{"compound": "Hf₄NbIn₃", "space_group": "No. 123", "method": "r2SCAN meta-GGA", "mean Bader atomic volume of hafnium [Å³]": 18.5, "mean Bader atomic volume of niobium [Å³]": 20.4, "mean Bader atomic volume of indium [Å³]": 25.3}